{"compound": "Ba2BiTaO6", "space_group": "Amm2, no. 38", "method": "GGA-PBEsol", "remark": "doubtful", "electron effective mass m* [mₑ]": 7.43}
{"compound": "Li3PdSc3O8", "space_group": "R-3m, no. 166", "method": "r2SCAN meta-GGA", "n-type DOS effective mass [mₑ]": 2.0, "effective DOS Nc (T = 300 K) [per cm³]": 7.1e+19, "energy separation to the next conduction band [eV]": 0.84, "effective mass of a hole (m*h) [mₑ]": 3.2, "density of states effective mass of holes [mₑ]": 12, "effective density of states for holes at T = 300 K [per cm³]": 9.8e+20}
{"compound": "AgBi2VO6", "space_group": "R3, no. 146", "method": "r2SCAN meta-GGA", "low-frequency dielectric constant": 33.4}
{"compound": "SnGe2SiO8", "space_group": "P-4, no. 81", "method": "GGA-PBEsol", "low-frequency dielectric constant": 5.7}
{"compound": "Ag4SbTe4", "space_group": "C2/m, no. 12", "method": "r2SCAN+rVV10", "mean atomic volume [A^3/atom]": 27.2}
{"compound": "hexagonal La2O3", "space_group": "P-3m1, no. 164", "system": "Ge dopant on a La site adjacent to a N dopant on an O site", "method": "HSE06 hybrid DFT", "metastable (0/1-) acceptor level above the valence band [eV]": 4.22, "metastable (0/1-) acceptor level below the conduction band [eV]": 1.08}
{"compound": "CrV(PO4)2F2", "space_group": "P-1, no. 2", "method": "r2SCAN+U shifted to the HSE06 gap", "calculated offset of the absorption onset above the band gap [eV]": 0.10, "threshold energy for direct absorption of 10 per micrometer [eV]": 1.88, "absorption coefficient at 589 nm from direct transitions [per μm]": 12, "ideal solar cell efficiency η (thickness L = 0.5 μm, direct absorption) [%]": 25.2}
{"compound": "Ga4AlN2As3", "space_group": "R3m, no. 160", "method": "GGA-PBEsol", "D(E) averaged from about 0.2 eV below to about 0.2 eV above EF [states/eV per atom]": 0.076}
{"compound": "TaPd6Sn", "space_group": "P4/mmm", "method": "HSE06 hybrid DFT", "mean atomic volume [A^3/atom]": 15.6}
{"compound": "Mg2RhAu6", "space_group": "C2/m", "method": "r2SCAN meta-GGA", "rigidity modulus [GPa]": 36.2, "elastic modulus [GPa]": 99.8, "Poisson ratio": 0.38, "ρ [g/cm³]": 14.6, "inverse volume compressibility [GPa]": 134, "elastic anisotropy index Aᵁ": 0.78}
{"compound": "NaScGe2O6", "space_group": "C2/c, no. 15", "method": "r2SCAN meta-GGA", "rms atomic displacement of sodium per Cartesian direction at 0 K [Å]": 0.070, "rms atomic displacement of scandium per Cartesian direction at 0 K [Å]": 0.041, "rms atomic displacement of germanium per Cartesian direction at 0 K [Å]": 0.036, "rms atomic displacement of oxygen per Cartesian direction at 0 K [Å]": 0.059}
{"compound": "NiWSiO6", "space_group": "P-1, no. 2", "method": "r2SCAN+U", "calculated minimum direct energy gap [eV]": 3.09}
{"compound": "Ba8Zr3Sb4O24", "space_group": "I4/mmm, no. 139", "method": "r2SCAN meta-GGA", "calculated band gap Eg [eV]": 4.01}
{"compound": "NbNi6Cu5", "space_group": "P2/m, no. 10", "method": "r2SCAN meta-GGA", "unscreened Drude plasma energy [eV]": 3.54, "smallest principal value of unscreened ħω_p [eV]": 2.88, "lowest plasmon energy ħω_pl [eV]": 11.83, "−Re(ε)/Im(ε) at a wavelength of 633 nm": 0.44, "total solar absorptance of an opaque surface [%]": 34, "visible light transmission (VLT) through a 10 nm film [%]": 19}
{"compound": "CaCu(CO3)2", "space_group": "P-1", "method": "r2SCAN meta-GGA", "C11 [GPa]": 232, "C12 [GPa]": 78.8, "C13 [GPa]": 65.2, "C22 [GPa]": 118, "C23 [GPa]": 53.0, "C33 [GPa]": 101}
{"compound": "Ga2GeTe", "space_group": "I-42d, no. 122", "system": "Ni dopant on a Ga site, in the growth environment that most promotes this defect", "method": "r2SCAN+rVV10 with HSE06 band edges", "formation energy for EF in the middle of the band gap [eV]": 2.15}